DFT results

La2Ni2Al intermetallic in C2/c, #15 / r2SCAN / density of electronic states at ε_F 0.70 per eV per atom
Ba4AgAu2 intermetallic in Pnma, #62 / r2SCAN / density of electronic states at ε_F 0.59 per eV per atom
Y3Ag2In9 intermetallic in Immm, #71 / r2SCAN / density of electronic states at ε_F 0.40 per eV per atom
ZrNiRuIn in F-43m / r2SCAN / density of electronic states at ε_F 0.59 per eV per atom
PdSeS in P3m1, #156 / r2SCAN+rVV10 / density of electronic states at ε_F 0.35 per eV per atom
CaMnCuC (calcium manganese copper carbide) in P4/nmm, #129 / r2SCAN / density of electronic states at ε_F 0.35 per eV per atom
Ag2Zn2Ga5 in P-1 / r2SCAN / density of electronic states at ε_F 0.26 per eV per atom
TiWCr2 intermetallic in Fm-3m, #225 / r2SCAN / density of electronic states at ε_F 0.87 per eV per atom
Na2Pd3Si (sodium palladium silicide) in R-3m, #166 / r2SCAN / density of electronic states at ε_F 0.38 per eV per atom
Mg3Pd4Sn2 in P-3m1 / r2SCAN / density of electronic states at ε_F 0.29 per eV per atom
TiNb2V2B6 (titanium niobium vanadium boride) in Cmmm, #65 / r2SCAN / density of electronic states at ε_F 0.22 per eV per atom
Ta2Cr3Si (tantalum chromium silicide) in R-3m, #166 / r2SCAN / density of electronic states at ε_F 0.33 per eV per atom
Lu2Ir2O7 (lutetium iridium oxide) in Fd-3m, #227 / r2SCAN / density of electronic states at ε_F 0.24 per eV per atom
NiCrTe3 (nickel chromium telluride) in R-3, #148 / r2SCAN / density of electronic states at ε_F 0.33 per eV per atom
CaZrPt2Ga2 intermetallic in P-3m1, #164 / r2SCAN / density of electronic states at ε_F 0.54 per eV per atom
ThCuSi (thorium copper silicide) in P-6m2, #187 / r2SCAN / density of electronic states at ε_F 0.60 per eV per atom
Ga2Al intermetallic in C2/m, #12 / r2SCAN / density of electronic states at ε_F 0.33 per eV per atom
La10Sn3P3 (lanthanum tin phosphide) in P-62m, #189 / r2SCAN / density of electronic states at ε_F 0.78 per eV per atom
SrEuZrTiO6 in F-43m, #216 / r2SCAN / density of electronic states at ε_F 0.075 per eV per atom
GdCuAl2 intermetallic in Cmmm, #65 / r2SCAN / density of electronic states at ε_F 0.44 per eV per atom
ScMg4Ag5 in P4/mmm / r2SCAN / density of electronic states at ε_F 0.37 per eV per atom
Li3Zn2Sn4 in P63/mmc / r2SCAN / density of electronic states at ε_F 0.20 per eV per atom
ordered CaIn0.75Ga0.25 in P4/mmm, #123 / r2SCAN / density of electronic states at ε_F 0.41 per eV per atom
CuAl intermetallic in Cm, #8 / r2SCAN / density of electronic states at ε_F 0.19 per eV per atom
Sr2Ca3Zn4 intermetallic in P2_1/c, #14 / r2SCAN / density of electronic states at ε_F 0.94 per eV per atom
Y3Mg3Ir2Al in P-62m / r2SCAN / density of electronic states at ε_F 0.53 per eV per atom
Sr2RuO4 in I41/acd / r2SCAN / density of electronic states at ε_F 0.21 per eV per atom
Sc2CrRh9 intermetallic in P4/mmm, #123 / r2SCAN / density of electronic states at ε_F 0.86 per eV per atom
Sc8IrGa2 intermetallic in C2/m, #12 / r2SCAN / density of electronic states at ε_F 0.44 per eV per atom
LaCoZn2 intermetallic in Cmcm, #63 / r2SCAN / density of electronic states at ε_F 0.46 per eV per atom
Ca3PdAg2 in P4/mmm / r2SCAN / density of electronic states at ε_F 0.57 per eV per atom
Hf2TiSi2 (hafnium titanium silicide) in P4/mbm, #127 / r2SCAN / density of electronic states at ε_F 0.37 per eV per atom